Computed values

ordered In0.75Ga0.25 in Pm-3m, #221 was studied in optPBE-vdW, where its lowest optical phonon at the zone centre (negative if imaginary) equals 43.31 cm⁻¹.
PdCu4Sb in F-43m, #216 (under an applied pressure of 12 GPa) was studied in HSE06, where its lowest optical phonon at the zone centre (negative if imaginary) equals 47.38 cm⁻¹.
Zr3TaC2N2 in R-3m, #166 (+3% biaxial strain in (0001), no Poisson relaxation) was studied in PBEsol, where its lowest optical phonon at the zone centre (negative if imaginary) equals 103.4 cm⁻¹.
Within PET-MAD-S 1.6+D3(BJ) (machine-learned potential), InGeS3 in P-31m, #162 is found to have a lowest optical phonon at the zone centre (negative if imaginary) of 41.76 cm⁻¹, a mean lattice thermal conductivity at 300 K of 4.272 W/(m K), a lattice thermal conductivity across the c axis at 300 K of 4.091 W/(m K), a lattice thermal conductivity along the c axis at 300 K of 4.633 W/(m K) and a mean lattice thermal conductivity at 300 K with a single isotope of each element of 4.311 W/(m K).
Within MACE-MPA-0 (machine-learned potential), Fe3MgSn2 in P6/mmm, #191 is found to have a lowest optical phonon at the zone centre (negative if imaginary) of 53.24 cm⁻¹.
chalcopyrite CdSnAs2 (uniaxial ε_[110] = +3%, ε⊥ = 0) was studied in PET-OMAD-S+D3(BJ) (machine-learned potential), where its lowest optical phonon at the zone centre (negative if imaginary) equals 42.36 cm⁻¹.
Within SevenNet-0 (machine-learned potential), Li2CdGeS3Se in Cm, #8 is found to have a lowest optical phonon at the zone centre (negative if imaginary) of 62.27 cm⁻¹.
trirutile MgBi2O6 (biaxially strained by -1% in the (001) plane) was studied in PET-OMat-S (machine-learned potential), where its lowest optical phonon at the zone centre (negative if imaginary) equals -106.9 cm⁻¹.
Within HISS, Al3BN2P2 in P3m1 is found to have a lowest optical phonon at the zone centre (negative if imaginary) of 101.9 cm⁻¹.
ordered MoGe0.5Si1.5 in P4/mmm, #123 was studied in PBEsol, where its lowest optical phonon at the zone centre (negative if imaginary) equals 164.5 cm⁻¹, its resistivity from phonons at 300 K (in the basal plane) equals 19.84 μΩ cm, its resistivity from phonons at 300 K (along c) equals 13.91 μΩ cm, its electron-phonon coupling constant λ equals 0.097 and its electrons' mean free path at 300 K equals 32.12 nm.
Within optB88-vdW, 2H-MoTe2 in P6_3/mmc, #194 is found to have a lowest optical phonon at the zone centre (negative if imaginary) of 20.21 cm⁻¹.
Within r²SCAN, SrCa2O3 in P-3m1, #164 (under an applied pressure of 12 GPa) is found to have a lowest optical phonon at the zone centre (negative if imaginary) of 141.1 cm⁻¹, a mean electronic relative permittivity of 3.596, a long-wavelength refractive index (mean over directions) of 1.896 and a birefringence (extraordinary less ordinary index) of 0.002.